{"formula": "RuPo₂", "sg": "Pa3̄, #205", "xc": "r2SCAN+rVV10", "bulk modulus B_0 [GPa]": 106}
{"formula": "NaNbO3", "sg": "R3c", "xc": "PET-OMAD-S (machine-learned potential)", "bulk modulus B_0 [GPa]": 111, "lab value": "NaNbO3 (Pbcm): bulk modulus = 157.5 GPa (298 K)"}
{"formula": "TiMo3", "sg": "P4/mmm", "xc": "PET-MAD-S 1.6 (machine-learned potential)", "bulk modulus B_0 [GPa]": 160}
{"formula": "L12 SnPd₃", "xc": "LDA", "bulk modulus B_0 [GPa]": 196}
{"formula": "IrEuSb", "sg": "I4₁md, #109", "xc": "r²SCAN", "bulk modulus B_0 [GPa]": 86}
{"formula": "ScAlN2", "sg": "R3m", "case": "+1% uniaxial strain along [1-100]", "xc": "GGA-PBEsol", "bulk modulus B_0 [GPa]": 164}
{"formula": "CeTa2Si2N", "sg": "P4/mmm", "xc": "GGA-PBE", "bulk modulus B_0 [GPa]": 168}
{"formula": "Cs2Se3", "sg": "Cmc21", "xc": "r2SCAN+rVV10", "bulk modulus B_0 [GPa]": 15}
{"formula": "Cr₂ZrH₂", "sg": "I4̄, #82", "xc": "GGA-PBE", "bulk modulus B_0 [GPa]": 125}
{"formula": "Sn₂AuCu", "sg": "P3̄m1, #164", "xc": "r²SCAN", "bulk modulus B_0 [GPa]": 89}
{"formula": "SnCu₂In", "sg": "P6̄m2, #187", "xc": "PET-OMat-S (machine-learned potential)", "bulk modulus B_0 [GPa]": 72}
{"formula": "NiAg", "sg": "P3̄m1, #164", "xc": "PET-OMat-S (machine-learned potential)", "bulk modulus B_0 [GPa]": 125}